Computed values

Ra3PaO6 (R-3)
functional: r2SCAN
energy above hull: 44 meV/atom
cohesive energy: 5.79 eV/atom
states at Fermi level: 0.45 per eV per atom
unenhanced Sommerfeld coefficient: 10.6 mJ/(mol K²)
density: 7.58 g/cm³
formation energy with spin-orbit coupling: -3.043 eV/atom

gamma-Nb4N3 (I4/mmm)
functional: r2SCAN
vibrational entropy (50 K): 7.7 J/(mol K)
vibrational entropy (100 K): 38.5 J/(mol K)
vibrational entropy (200 K): 100.8 J/(mol K)
vibrational entropy (298 K): 150.5 J/(mol K)
vibrational entropy (600 K): 257.6 J/(mol K)
vibrational entropy (1000 K): 343.7 J/(mol K)

Ti5Mo (Cmmm)
functional: PBEsol+DMFT
electronic heat capacity coefficient γ: 22.998 mJ/(mol K²)

BaSrAgAu (F-43m, cubic)
functional: r2SCAN
energy above hull: 63 meV/atom
cohesive energy: 3.01 eV/atom
states at Fermi level: 0.74 per eV per atom
unenhanced Sommerfeld coefficient: 7.00 mJ/(mol K²)
density: 7.16 g/cm³
formation energy with spin-orbit coupling: -0.479 eV/atom

Y2RuZn2 (C2/m, monoclinic)
functional: r2SCAN
energy above hull: 43 meV/atom
cohesive energy: 3.86 eV/atom
states at Fermi level: 0.72 per eV per atom
unenhanced Sommerfeld coefficient: 8.45 mJ/(mol K²)
density: 6.48 g/cm³

InAl4S7 (Pmn2_1, orthorhombic)
functional: r2SCAN
vibrational entropy (50 K): 36 J/(mol K)
vibrational entropy (100 K): 103 J/(mol K)
vibrational entropy (200 K): 224 J/(mol K)
vibrational entropy (298 K): 319 J/(mol K)
vibrational entropy (600 K): 511 J/(mol K)
vibrational entropy (1000 K): 660 J/(mol K)

SrCuGa4 (Cmcm)
functional: r2SCAN
energy above hull: 107 meV/atom
cohesive energy: 3.14 eV/atom
states at Fermi level: 0.27 per eV per atom
unenhanced Sommerfeld coefficient: 3.84 mJ/(mol K²)
density: 6.25 g/cm³

TlTbSe2 (R-3m, rhombohedral)
functional: r2SCAN+rVV10
isochoric heat capacity (50 K): 53.2 J/(mol K)
isochoric heat capacity (100 K): 82.0 J/(mol K)
isochoric heat capacity (200 K): 94.8 J/(mol K)
isochoric heat capacity (298 K): 97.2 J/(mol K)
isochoric heat capacity (600 K): 99.2 J/(mol K)
isochoric heat capacity (1000 K): 99.6 J/(mol K)

CaYCu10 (Pmmm)
functional: r2SCAN
energy above hull: 2 meV/atom
cohesive energy: 3.91 eV/atom
states at Fermi level: 0.47 per eV per atom
unenhanced Sommerfeld coefficient: 13.3 mJ/(mol K²)
density: 7.23 g/cm³

YAu4Zn (C2/m, monoclinic)
functional: r2SCAN
energy above hull: 68 meV/atom
cohesive energy: 3.73 eV/atom
states at Fermi level: 0.35 per eV per atom
unenhanced Sommerfeld coefficient: 4.98 mJ/(mol K²)
density: 13.33 g/cm³
formation energy with spin-orbit coupling: -0.524 eV/atom

manganese tetraboride (MnB4) (Immm, orthorhombic)
functional: PBEsol+DMFT
electronic heat capacity coefficient γ: 10.570 mJ/(mol K²)

Mo2SiP (Pmc2_1, orthorhombic), 1/1 superlattice
functional: PBEsol+DMFT
electronic heat capacity coefficient γ: 7.004 mJ/(mol K²)

sulvanite copper niobium selenide (Cu3NbSe4)
functional: r2SCAN
vibrational entropy (50 K): 36.0 J/(mol K)
vibrational entropy (100 K): 104.0 J/(mol K)
vibrational entropy (200 K): 212.8 J/(mol K)
vibrational entropy (298 K): 285.6 J/(mol K)
vibrational entropy (600 K): 420.8 J/(mol K)
vibrational entropy (1000 K): 521.6 J/(mol K)

ScZrAu2 (P4/mmm, tetragonal)
functional: r2SCAN
energy above hull: 43 meV/atom
cohesive energy: 4.83 eV/atom
states at Fermi level: 0.64 per eV per atom
unenhanced Sommerfeld coefficient: 6.00 mJ/(mol K²)
density: 11.23 g/cm³
formation energy with spin-orbit coupling: -0.723 eV/atom

Ba4ScRe2O12 (R-3m, rhombohedral)
functional: r2SCAN
energy above hull: 0.0 meV/atom
cohesive energy: 6.02 eV/atom
states at Fermi level: 0.25 per eV per atom
unenhanced Sommerfeld coefficient: 11.2 mJ/(mol K²)
density: 7.24 g/cm³
formation energy with spin-orbit coupling: -2.790 eV/atom

MgSn2Se4 (C2/m, monoclinic)
functional: r2SCAN+rVV10
isochoric heat capacity (50 K): 76.3 J/(mol K)
isochoric heat capacity (100 K): 130.9 J/(mol K)
isochoric heat capacity (200 K): 161.0 J/(mol K)
isochoric heat capacity (298 K): 168.0 J/(mol K)
isochoric heat capacity (600 K): 172.9 J/(mol K)
isochoric heat capacity (1000 K): 174.3 J/(mol K)

YZrS3 (Pnma, orthorhombic)
functional: r2SCAN
energy above hull: 57 meV/atom
cohesive energy: 5.81 eV/atom
states at Fermi level: 0.23 per eV per atom
unenhanced Sommerfeld coefficient: 2.75 mJ/(mol K²)
density: 4.58 g/cm³

Pd8Zn2As (Immm, orthorhombic)
functional: r2SCAN
energy above hull: 48 meV/atom
cohesive energy: 3.87 eV/atom
states at Fermi level: 0.33 per eV per atom
unenhanced Sommerfeld coefficient: 8.5 mJ/(mol K²)
density: 10.57 g/cm³

Ta4V2N3 (C2/m, monoclinic)
functional: PBEsol+DMFT
electronic heat capacity coefficient γ: 13.176 mJ/(mol K²)

Mn3Co4Ge (R-3m)
functional: r2SCAN, harmonic, at constant volume
harmonic heat capacity at 298 K by r2SCAN: 180.0 J/(mol K)

5H-CaAlSi
functional: r2SCAN
vibrational entropy (50 K): 6.3 J/(mol K)
vibrational entropy (100 K): 24.6 J/(mol K)
vibrational entropy (200 K): 59.1 J/(mol K)
vibrational entropy (298 K): 84.6 J/(mol K)
vibrational entropy (600 K): 133.5 J/(mol K)
vibrational entropy (1000 K): 171.3 J/(mol K)

Ir2CuB (Cmcm, orthorhombic)
functional: r2SCAN
energy above hull: 24 meV/atom
cohesive energy: 6.22 eV/atom
states at Fermi level: 0.61 per eV per atom
unenhanced Sommerfeld coefficient: 5.72 mJ/(mol K²)
density: 16.13 g/cm³
formation energy with spin-orbit coupling: -0.124 eV/atom

Ni5PdSbTe2 (I4mm, tetragonal)
functional: r2SCAN
energy above hull: 32 meV/atom
cohesive energy: 4.00 eV/atom
states at Fermi level: 0.50 per eV per atom
unenhanced Sommerfeld coefficient: 10.53 mJ/(mol K²)
density: 8.87 g/cm³
formation energy with spin-orbit coupling: -0.169 eV/atom

InGaO3 II
functional: r2SCAN, harmonic
ratio of the lowest phonon gap's upper edge to its lower (1 if there is no gap) by r2SCAN: 1
zero-point energy by r2SCAN: 66.5 meV per atom
vibrational entropy at 298 K by r2SCAN: 93.0 J/(mol K)

amorphous Al33Si31Hf24Mg12 oxide
functional: r2SCAN+rVV10
remark: a learned potential made the glass
vibrational entropy at 300 K: 1.90 k_B per atom
zero-point energy: 87.5 meV/atom

AuSc3N2 (P6_3/mmc, hexagonal)
functional: r2SCAN
energy above hull: 116 meV/atom
cohesive energy: 5.80 eV/atom
states at Fermi level: 0.42 per eV per atom
unenhanced Sommerfeld coefficient: 5.88 mJ/(mol K²)
density: 6.98 g/cm³
formation energy with spin-orbit coupling: -1.629 eV/atom

RbPtUTe3 (Cmcm, orthorhombic)
functional: r2SCAN+rVV10
energy above hull: 43 meV/atom
cohesive energy: 4.34 eV/atom
states at Fermi level: 0.37 per eV per atom
unenhanced Sommerfeld coefficient: 5.16 mJ/(mol K²)
density: 7.81 g/cm³
formation energy with spin-orbit coupling: -0.916 eV/atom

Sr3PdAu2 (Cmmm, orthorhombic)
functional: r2SCAN
energy above hull: 66 meV/atom
cohesive energy: 3.42 eV/atom
states at Fermi level: 0.54 per eV per atom
unenhanced Sommerfeld coefficient: 7.68 mJ/(mol K²)
density: 7.87 g/cm³
formation energy with spin-orbit coupling: -0.690 eV/atom

ScZr4Ti (C2/c, monoclinic)
functional: r2SCAN
energy above hull: 97 meV/atom
cohesive energy: 5.16 eV/atom
states at Fermi level: 1.06 per eV per atom
unenhanced Sommerfeld coefficient: 14.94 mJ/(mol K²)
density: 5.62 g/cm³

potassium terephthalate (C8H4K2O4) (P2_1/c, monoclinic)
functional: r2SCAN+rVV10
vibrational entropy (50 K): 29 J/(mol K)
vibrational entropy (100 K): 83 J/(mol K)
vibrational entropy (200 K): 178 J/(mol K)
vibrational entropy (298 K): 254 J/(mol K)
vibrational entropy (600 K): 439 J/(mol K)
vibrational entropy (1000 K): 616 J/(mol K)

NiCu (Fd-3m, cubic)
functional: r2SCAN
energy above hull: 109 meV/atom
cohesive energy: 4.17 eV/atom
states at Fermi level: 1.02 per eV per atom
unenhanced Sommerfeld coefficient: 4.82 mJ/(mol K²)
density: 9.26 g/cm³

BaRuPtO6 (P-31m, trigonal)
functional: PBEsol+DMFT
electronic heat capacity coefficient γ: 14.679 mJ/(mol K²)